First-principles data

Ni6MgSi4 (P-6m2); r2SCAN; E_hull 24 meV/atom; atomization energy per atom 4.88 eV atom⁻¹; DOS at the Fermi level 0.32 per eV per atom; band-structure Sommerfeld coefficient γ_band 8.4 mJ/(mol K²); theoretical density 6.13 g/cm3
AlCuLa (Pnma); r2SCAN; E_hull 1 meV/atom; atomization energy per atom 4.19 eV atom⁻¹; DOS at the Fermi level 0.62 per eV per atom; band-structure Sommerfeld coefficient γ_band 4.41 mJ/(mol K²); theoretical density 6.05 g/cm3
WNi6Pt5 (Immm); r2SCAN; E_hull 48 meV/atom; atomization energy per atom 5.48 eV atom⁻¹; DOS at the Fermi level 0.88 per eV per atom; band-structure Sommerfeld coefficient γ_band 24.7 mJ/(mol K²); theoretical density 16.13 g/cm3; spin-orbit-corrected formation energy per atom -0.117 eV atom⁻¹
Ru6V7B8 (P6/m); r2SCAN; E_hull 0.0 meV/atom; atomization energy per atom 6.38 eV atom⁻¹; DOS at the Fermi level 0.40 per eV per atom; band-structure Sommerfeld coefficient γ_band 19.9 mJ/(mol K²); theoretical density 8.15 g/cm3